Calculated properties

formula	symmetry	system	functional	remark	result
Y4N3S	P63/mmc, #194	-	DFT-r2SCAN	-	luminous transmittance of a 10 nm thick film 93 %; energy width ΔE of the hyperbolic window 0.43 eV; mean imaginary part of the interband dielectric function from 800 to 2500 nm 13
BiSbOS2	P4/nmm, #129	-	r²SCAN+rVV10	-	ΔE_hull 29 meV atom⁻¹; cohesive energy (E_coh) 3.60 eV per atom; density 6.57 g cm⁻³; heat of formation with spin-orbit effects included -0.640 eV per atom
Hf3Zr3ZnBi2	P-62m	-	DFT-r2SCAN	-	spectral reflectance R(λ) at 450 nm 46 %; spectral reflectance R(λ) at 550 nm 51 %; spectral reflectance R(λ) at 633 nm 51 %; spectral reflectance R(λ) at 650 nm 51 %
NaTaOCl4	C2	-	r²SCAN + spin-orbit coupling	-	SOC-corrected r2SCAN band gap 3.14 eV
CaZrZnGa	F-43m, #216	-	DFT-r2SCAN	doubtful: two programs disagree under PBEsol	electron-phonon coupling constant λ 0.924
stannite Ag2CdSnS4	-	CB electrons	HSE06 + spin-orbit coupling	-	600 K Seebeck coefficient when doped to 1e+18 carriers per cubic centimeter -361 uV/K; 600 K Seebeck coefficient when doped to 1e+19 carriers per cubic centimeter -177 uV/K; 600 K Seebeck coefficient when doped to 1e+20 carriers per cubic centimeter -57 uV/K
Li3YBi2Se6	C2/m, #12	-	DFT-r2SCAN	-	electron band mass 0.46 m0
La2Mg3Cu9	C222, #21	-	DFT-r2SCAN	-	imaginary part of the interband dielectric function at 3 eV 9.8; imaginary part of the interband dielectric function at 5 eV 6.9
Pd4Pt5Zn2	C2/m, #12	-	DFT-r2SCAN	metallic, and in good metals electrons carry most of the heat	B/G 3.72; longitudinal sound velocity 4.29 km s⁻¹; shear wave velocity 1.91 km s⁻¹; mean sound speed 2.15 km s⁻¹; Debye temp. 261 K; minimum phonon thermal conductivity 0.75 W/m·K
La2Mo4O15	P21/c	+1% biaxial strain in the (001) plane	DFT-HSE06	-	computed E_gap 4.74 eV
AcGaZrO5	C2/c	-	DFT-r2SCAN	-	computed minimum vertical band gap in the presence of SOC 4.57 eV
CaSeO3·6H2O	R3, #146	-	r²SCAN+rVV10	-	electron DOS effective mass 6.9 m0; conduction-band effective DOS at 300 K 4.6e+20 per cm³; energy separation between the two lowest conduction bands 0.10 eV; hole eff. mass 27 m0; density of states effective mass of holes 27 m0; effective valence band density of states (300 K) 3.5e+21 per cm³